DFT results

- Cu$_{5}$AgAu$_{4}$ [P4/mmm, tetragonal]: r2SCAN Cu-3d N(E$_{F}$) per eV per Cu atom 0.091, Ag-4d N(E$_{F}$) per eV per Ag atom 0.046, Au-5d N(E$_{F}$) per eV per Au atom 0.096
- BaSrPt2 [Amm2]: r2SCAN Ba-5d N(E$_{F}$) per eV per Ba atom 0.060, Sr-4d N(E$_{F}$) per eV per Sr atom 0.053, Pt-5d N(E$_{F}$) per eV per Pt atom 0.076
- gold(I) phosphide [Pmmn, orthorhombic]: r2SCAN Au-5d N(E$_{F}$) per eV per Au atom 0.091, P-3p N(E$_{F}$) per eV per P atom 0.40
- Pu2C3-type Yb$_{2}$C$_{3}$: r2SCAN Yb-5d N(E$_{F}$) per eV per Yb atom 0.41, Yb-4f N(E$_{F}$) per eV per Yb atom 0.54, C-2p N(E$_{F}$) per eV per C atom 0.20
- Zr$_{2}$PdAs$_{2}$ [P6$_{3}$/mmc, hexagonal]: r2SCAN Zr-4d N(E$_{F}$) per eV per Zr atom 0.28, Pd-4d N(E$_{F}$) per eV per Pd atom 0.042, As-4s N(E$_{F}$) per eV per As atom 0.010, As-4p N(E$_{F}$) per eV per As atom 0.028
- Zr$_{4}$C$_{2}$BiSb [P-6m2, hexagonal]: r2SCAN Zr-4d N(E$_{F}$) per eV per Zr atom 0.59, C-2p N(E$_{F}$) per eV per C atom 0.078, Bi-6s N(E$_{F}$) per eV per Bi atom 0.023, Bi-6p N(E$_{F}$) per eV per Bi atom 0.46, Sb-5s N(E$_{F}$) per eV per Sb atom 0.015, Sb-5p N(E$_{F}$) per eV per Sb atom 0.64
- HfAu$_{4}$Zn$_{5}$ [P4/mmm, tetragonal]: r2SCAN Hf-5d N(E$_{F}$) per eV per Hf atom 1.21, Au-5d N(E$_{F}$) per eV per Au atom 0.062, Zn-3d N(E$_{F}$) per eV per Zn atom 0.009
- AcNiZn$_{2}$ [Cmcm, orthorhombic]: r2SCAN Ac-6d N(E$_{F}$) per eV per Ac atom 0.64, Ac-5f N(E$_{F}$) per eV per Ac atom 0.17, Ni-3d N(E$_{F}$) per eV per Ni atom 0.38, Zn-3d N(E$_{F}$) per eV per Zn atom 0.010
- Rh$_{3}$Zn [C2/m, monoclinic]: r2SCAN Rh-4d N(E$_{F}$) per eV per Rh atom 1.22, Zn-3d N(E$_{F}$) per eV per Zn atom 0.029
- La$_{2}$CuAu [Pmc2$_{1}$, orthorhombic]: r2SCAN La-5d N(E$_{F}$) per eV per La atom 0.73, La-4f N(E$_{F}$) per eV per La atom 0.082, Cu-3d N(E$_{F}$) per eV per Cu atom 0.051, Au-5d N(E$_{F}$) per eV per Au atom 0.040
- CaLu$_{2}$ [Fd-3m, cubic]: r2SCAN Ca-3d N(E$_{F}$) per eV per Ca atom 0.58, Lu-5d N(E$_{F}$) per eV per Lu atom 1.36, Lu-4f N(E$_{F}$) per eV per Lu atom 0.002
- W$_{5}$Mo$_{6}$Al [Immm, orthorhombic]: r2SCAN W-5d N(E$_{F}$) per eV per W atom 0.28, Mo-4d N(E$_{F}$) per eV per Mo atom 0.88, Al-3p N(E$_{F}$) per eV per Al atom 0.23
- Cu$_{2}$Al [P-3m1, trigonal]: r2SCAN Cu-3d N(E$_{F}$) per eV per Cu atom 0.073, Al-3p N(E$_{F}$) per eV per Al atom 0.32
- Mg$_{2}$Ag$_{5}$Au [Pbam, orthorhombic]: r2SCAN Ag-4d N(E$_{F}$) per eV per Ag atom 0.042, Au-5d N(E$_{F}$) per eV per Au atom 0.064
- SrAu$_{3}$Al$_{2}$ [Cmcm, orthorhombic]: r2SCAN Sr-4d N(E$_{F}$) per eV per Sr atom 0.57, Au-5d N(E$_{F}$) per eV per Au atom 0.084, Al-3p N(E$_{F}$) per eV per Al atom 0.45
- Y$_{2}$NiPdAl$_{4}$ [Amm2, orthorhombic]: r2SCAN Y-4d N(E$_{F}$) per eV per Y atom 0.64, Ni-3d N(E$_{F}$) per eV per Ni atom 0.26, Pd-4d N(E$_{F}$) per eV per Pd atom 0.10, Al-3p N(E$_{F}$) per eV per Al atom 0.27